compound, symmetry, functional, remark, result
SnNiY, "P6̄2m, hexagonal", r2SCAN, -, cell volume V (9 atoms) 178.6 Å³
U₅Ge₃C, "P6₃/mcm, hexagonal", r2SCAN, -, volume of the conventional unit cell 390.2 Å³; number of formula units Z 2
BeHgCd₂S₄, "R3m, rhombohedral", PBEsol, -, unit cell volume (hexagonal axes) 530.4 Å³; number of formula units Z 3
Al₃BP₄, "Pmm2, orthorhombic", SCAN, -, conventional cell volume (8 atoms) 144.1 Å³
AlSe, "C2/m, monoclinic", r2SCAN+D3(BJ), -, unit cell volume 209.6 Å³; number of atoms in the cell 8; volume per atom 26.20 Å³
NdRu2Si, Cmcm, r2SCAN+rVV10, -, conventional cell volume (Z = 4) 293.9 Å³
WTi₃Si₄, "Pmmm, orthorhombic", PW91, -, conventional cell volume (8 atoms) 117.7 Å³; volume per atom 14.72 Å³
LaGeAl, "P6₃/mmc, hexagonal", rVV10, -, unit cell volume 145.1 Å³; number of atoms in the cell 6
Pd6SiSb2, P-62m, r2SCAN, -, unit cell volume 148.1 Å³; number of formula units Z 1; volume per atom 16.46 Å³
MnScH₅, "C2/c, monoclinic", HISS, doubtful, cell volume V (Z = 4) 201.2 Å³
Tl₂AgAsTe₂, "I4̄m2, tetragonal", r2SCAN, -, unit cell volume 405.0 Å³; number of atoms in the cell 12
ordered Hf₀.₅Zr₀.₅O₂, "Cmmm, orthorhombic", PET-OMAD-S (machine-learned potential), -, unit-cell volume 150.5 Å³; number of atoms in the cell 12